Within r2SCAN, Hf3AlN (Cmcm, no. 63) is found to have a conventional cell volume (Z = 4) of 332.4 Å³.
Within PBE, RuCo2NiSi4 (R-3m, no. 166) is found to have a conventional cell volume (hexagonal axes) of 274.3 Å³ and a number of atoms in the cell of 24.
Within r2SCAN, SrAuIn4 (Cmcm, no. 63) is found to have a conventional cell volume (Z = 4) of 615.1 Å³.
Ag2AsPN4 (I-4, no. 82) was studied in optB88-vdW, where its conventional cell volume (16 atoms) equals 197.3 Å³.
CdHgZn2S4 (Ama2, no. 40) was studied in r2SCAN, where its conventional cell volume equals 719.4 Å³ and its number of formula units Z equals 4.
ZrS2 (I41/amd, no. 141) was studied in PET-OMAD-S (machine-learned potential), where its conventional cell volume (12 atoms) equals 273.1 Å³.
Within r2SCAN, MgCN2 (P63/mmc, no. 194) is found to have a conventional cell volume of 86.88 Å³ and a number of atoms in the cell of 8.
chalcopyrite CuGaSe2 (I-42d) was studied in LDA, where its conventional cell volume equals 332.9 Å³ and its number of formula units Z equals 4.
Within r2SCAN, Sr2ZnScAsO3 (P4/nmm, no. 129) is found to have a conventional cell volume (Z = 2) of 267.5 Å³.
Sr6Pd2O (P21/c) was studied in r2SCAN, where its conventional cell volume equals 577.8 Å³, its number of formula units Z equals 2 and its volume per atom equals 32.10 Å³.
Within r2SCAN, Pb2SiN4 (Fd-3m, no. 227) is found to have a conventional cell volume (Z = 8) of 713.4 Å³.
ordered HgS0.25Se0.75 (Amm2, no. 38) was studied in MACE-MPA-0 (machine-learned potential), where its conventional cell volume (16 atoms) equals 481.3 Å³.
Within MEAM (force field), VNi7 (Fm-3m, no. 225) is found to have a conventional cell volume of 370.2 Å³ and a number of formula units Z of 4.
Co3NiGa2 (P4/mmm, no. 123) was studied in r2SCAN, where its conventional cell volume (Z = 1) equals 69.90 Å³ and its volume per atom equals 11.65 Å³.
euclase (BeAlSiO4(OH)) was studied in r2SCAN+rVV10, where its conventional cell volume equals 309.6 Å³, its number of formula units Z equals 4 and its volume per atom equals 8.600 Å³.
Within r2SCAN, Ni2AgCu5 (Pmm2, no. 25) is found to have a conventional cell volume (Z = 1) of 95.11 Å³ and a volume per atom of 11.89 Å³.
Within r2SCAN, LaScO3 (I4/mcm, no. 140) is found to have a conventional cell volume (20 atoms) of 263.8 Å³ and a volume per atom of 13.19 Å³.
YbNi2AsP (Fmm2) was studied in PBEsol (remark: doubtful: it relaxed to a cell whose proportions differ from the given one's by over 8%), where its conventional cell volume (Z = 4) equals 289.0 Å³ and its volume per atom equals 14.45 Å³.
Co8Ni (I4/mmm, no. 139) was studied in r2SCAN, where its conventional cell volume (18 atoms) equals 194.8 Å³ and its volume per atom equals 10.82 Å³.
La4FeCuCo2Ge8 (Cm, no. 8) was studied in MACE-MPA-0 (machine-learned potential), where its conventional cell volume equals 635.8 Å³ and its number of atoms in the cell equals 32.
Within r2SCAN, ZrReSi2 (Pbam, no. 55) is found to have a conventional cell volume of 752.2 Å³ and a number of atoms in the cell of 48.
ordered In0.8Ga0.2Sb0.6As0.4 (Cm, no. 8) was studied in LDA, where its conventional cell volume equals 599.8 Å³, its number of atoms in the cell equals 20 and its volume per atom equals 29.99 Å³.
Within HSE06, Ca2MnO3 (P-3m1, no. 164) is found to have a conventional cell volume of 76.53 Å³ and a number of atoms in the cell of 6.
Within SevenNet-0 (machine-learned potential), ordered Sn0.25Ge0.75O2 (Cmmm, no. 65) is found to have a conventional cell volume of 250.7 Å³ and a number of atoms in the cell of 24.